{"compound": "hafnium tantalum antimonide HfTaSb", "space_group": "I4/mmm, No. 139", "method": "r2SCAN", "theoretical density [g/cc]": 12.84, "ΔE vs. competing phases [meV per atom]": 10, "cohesive energy [eV atom⁻¹]": 6.03, "total density of states (TDOS) at E_F [per eV per atom]": 0.40}
{"compound": "strontium magnesium nitride SrMg₂N₂", "space_group": "P3̄m1, No. 164", "system": "(0001) plane strained biaxially by -0.8%", "method": "PBEsol", "polycrystalline longitudinal sound velocity [km s⁻¹]": 7.273, "polycrystalline shear wave velocity [km s⁻¹]": 4.411, "elastic Debye temperature θ_D [K]": 601.2}
{"compound": "1T-SnS₂", "system": "(0001) plane strained biaxially by +2%", "method": "SevenNet-l3i5+D3(BJ) (machine-learned potential)", "elastic strain energy [meV per atom]": 7.568, "average in-plane normal stress (+ tensile, − compressive) [GPa]": 2.575}
{"compound": "cadmium zinc germanide Cd₂ZnGe", "space_group": "F4̄3m, No. 216", "method": "PET-OMat-S (machine-learned potential)", "frequency of the lowest Γ-point optical mode (negative values denote imaginary frequencies) [cm^-1]": 29.07}
{"compound": "calcium hafnium tantalum nitride Ca₂HfTaN₄", "space_group": "R3̄m, No. 166", "method": "PBEsol with the coupling to phonons", "γ [mJ/(mol K²)]": 5.80}
{"compound": "MnLu₂Se₄ spinel", "method": "r2SCAN", "net magnetization [Bohr magnetons per atom]": 0.00}
{"compound": "rubidium silver europium telluride RbAg₂EuTe₄", "space_group": "P4mm, No. 99", "method": "r²SCAN+rVV10", "remark": "the magnetic order is undecided", "net magnetization [Bohr magnetons per atom]": 0.85}
{"compound": "thallium barium molybdenum oxide Tl₂BaMo₂O₈", "space_group": "R3̄m, No. 166", "method": "r²SCAN, averaged at 300 K", "⟨m_h*⟩ [mₑ]": 1.27}
{"compound": "TmFe6Sn6", "space_group": "P6/mmm", "method": "PBE", "cell parameter a [Å]": 5.408, "length of lattice vector c [Å]": 8.932}
{"compound": "ordered In₀.₈Ga₀.₂P₀.₂As₀.₈", "space_group": "I4̄m2, No. 119", "method": "TPSS", "remark": "doubtful: so small a gap may close between the k-points", "calculated electronic band gap [eV]": 0.05}
{"compound": "calcium mercury oxide CaHgO₂", "space_group": "R3̄m, No. 166", "method": "HSE06", "calculated electronic band gap [eV]": 3.81}
{"compound": "GeTa₂O₇", "space_group": "C2, No. 5", "method": "PBE", "heat of formation [eV atom⁻¹]": -2.43}